Al2WO6 (P4_2/mnm)
functional: DFT-r2SCAN
frequency of the strongest IR mode: 376 cm-1
integrated molar absorption coefficient of the strongest IR band: 2130 km/mol
total IR intensity: 11567 km/mol
highest polar LO phonon frequency: 868 cm-1

Li4P4O8N4H4·4H2O (P-1)
functional: DFT-r2SCAN
frequency of the strongest IR mode: 3428 cm-1
integrated molar absorption coefficient of the strongest IR band: 2800 km/mol
total IR intensity: 26708 km/mol
highest polar LO phonon frequency: 3560 cm-1

Sr5N2Se2 (C2/m)
functional: r2SCAN+rVV10 and r2SCAN
frequency of the strongest IR mode: 286 cm-1
integrated molar absorption coefficient of the strongest IR band: 1511 km/mol
total IR intensity: 5471 km/mol
highest polar LO phonon frequency: 425 cm-1

Lu6IrO12 (R-3)
functional: r2SCAN and HSE06
frequency of the strongest IR mode: 352 cm-1
integrated molar absorption coefficient of the strongest IR band: 5665 km/mol
total IR intensity: 19075 km/mol
highest polar LO phonon frequency: 695 cm-1

Al5C3N (P6_3mc)
functional: DFT-r2SCAN
frequency of the strongest IR mode: 473 cm-1
integrated molar absorption coefficient of the strongest IR band: 4544 km/mol
total IR intensity: 12669 km/mol
highest polar LO phonon frequency: 898 cm-1

Zn4B6O12Te (I-43m)
functional: DFT-r2SCAN
frequency of the strongest IR mode: 858 cm-1
integrated molar absorption coefficient of the strongest IR band: 13214 km/mol
total IR intensity: 21561 km/mol
highest polar LO phonon frequency: 1118 cm-1

half-Heusler TaCoSn
functional: DFT-r2SCAN
frequency of the strongest IR mode: 261 cm-1
integrated molar absorption coefficient of the strongest IR band: 1830 km/mol
total IR intensity: 1976 km/mol
highest polar LO phonon frequency: 316 cm-1

Sr2AlNbO6 (Fm-3m)
functional: DFT-r2SCAN
frequency of the strongest IR mode: 306 cm-1
integrated molar absorption coefficient of the strongest IR band: 6349 km/mol
total IR intensity: 11637 km/mol
highest polar LO phonon frequency: 782 cm-1

α-Cs3Sb2Cl9 (P-3m1)
functional: r2SCAN+rVV10 and r2SCAN
frequency of the strongest IR mode: 167 cm-1
integrated molar absorption coefficient of the strongest IR band: 1761 km/mol
total IR intensity: 3534 km/mol
highest polar LO phonon frequency: 292 cm-1

orthorhombic Gd2TiO5
functional: DFT-PBEsol
frequency of the strongest IR mode: 314 cm-1
integrated molar absorption coefficient of the strongest IR band: 1630 km/mol
total IR intensity: 8392 km/mol
highest polar LO phonon frequency: 860 cm-1

BaScO2F (P4/mmm)
functional: DFT-r2SCAN
frequency of the strongest IR mode: 249 cm-1
integrated molar absorption coefficient of the strongest IR band: 1944 km/mol
total IR intensity: 4566 km/mol
highest polar LO phonon frequency: 655 cm-1

YAsP4 (P2_1/m)
functional: DFT-r2SCAN
frequency of the strongest IR mode: 223 cm-1
integrated molar absorption coefficient of the strongest IR band: 180 km/mol
total IR intensity: 652 km/mol
highest polar LO phonon frequency: 472 cm-1

Sr2Al2GeO7 (P2_1)
functional: DFT-r2SCAN
frequency of the strongest IR mode: 801 cm-1
integrated molar absorption coefficient of the strongest IR band: 919 km/mol
total IR intensity: 6688 km/mol
highest polar LO phonon frequency: 903 cm-1

C4H4MnN8O2 (P2_1/c)
functional: r2SCAN+rVV10 and HSE06
frequency of the strongest IR mode: 2142 cm-1
integrated molar absorption coefficient of the strongest IR band: 3893 km/mol
total IR intensity: 10018 km/mol
highest polar LO phonon frequency: 3245 cm-1

Bi2Se3 (C2/m)
functional: r2SCAN+rVV10 and r2SCAN
frequency of the strongest IR mode: 82 cm-1
integrated molar absorption coefficient of the strongest IR band: 818 km/mol
total IR intensity: 1787 km/mol
highest polar LO phonon frequency: 192 cm-1

Zr2Ni2InBi (I-42d)
functional: DFT-r2SCAN
frequency of the strongest IR mode: 218 cm-1
integrated molar absorption coefficient of the strongest IR band: 1027 km/mol
total IR intensity: 1832 km/mol
highest polar LO phonon frequency: 244 cm-1

Zn2SiO5 (Imm2)
functional: DFT-r2SCAN
frequency of the strongest IR mode: 935 cm-1
integrated molar absorption coefficient of the strongest IR band: 664 km/mol
total IR intensity: 4018 km/mol
highest polar LO phonon frequency: 1113 cm-1

PbIF (P4/nmm)
functional: r2SCAN+rVV10 and r2SCAN
frequency of the strongest IR mode: 151 cm-1
integrated molar absorption coefficient of the strongest IR band: 369 km/mol
total IR intensity: 955 km/mol
highest polar LO phonon frequency: 334 cm-1

CsSi(P2O7)F (P2_1)
functional: DFT-r2SCAN
frequency of the strongest IR mode: 1141 cm-1
integrated molar absorption coefficient of the strongest IR band: 1315 km/mol
total IR intensity: 8264 km/mol
highest polar LO phonon frequency: 1289 cm-1

PbNi3(P2O7)2 (P2_1/c)
functional: r2SCAN+U and HSE06
frequency of the strongest IR mode: 983 cm-1
integrated molar absorption coefficient of the strongest IR band: 1875 km/mol
total IR intensity: 15815 km/mol
highest polar LO phonon frequency: 1223 cm-1

CsLaS2 (R-3m)
functional: r2SCAN+rVV10 and r2SCAN
frequency of the strongest IR mode: 164 cm-1
integrated molar absorption coefficient of the strongest IR band: 1214 km/mol
total IR intensity: 1541 km/mol
highest polar LO phonon frequency: 279 cm-1

Al4CO4 (Cmc2_1)
functional: DFT-r2SCAN
frequency of the strongest IR mode: 661 cm-1
integrated molar absorption coefficient of the strongest IR band: 1082 km/mol
total IR intensity: 6956 km/mol
highest polar LO phonon frequency: 954 cm-1